Computed values

## yttrium iron tungsten oxide (YFeW2O8) (space group P-1)
r2SCAN+U results
Vzz at the Y nucleus: -5.72 ×10²¹ V/m²
electric field gradient asymmetry η at the yttrium nucleus: 0.59
Vzz at the Fe nucleus: 13.3 ×10²¹ V/m²
electric field gradient asymmetry η at the iron nucleus: 0.30

## Na2SrP2S6·8H2O (space group C2/c)
r2SCAN+rVV10 results
Vzz at the Sr nucleus: 3.50 ×10²¹ V/m²
electric field gradient asymmetry η at the strontium nucleus: 0.63
size of the Sr NMR quadrupolar coupling CQ: 25.8 MHz
highest ν_NQR(Sr): 4.17 MHz
Vzz at the P nucleus: 0.88 ×10²¹ V/m²
electric field gradient asymmetry η at the phosphorus nucleus: 0.95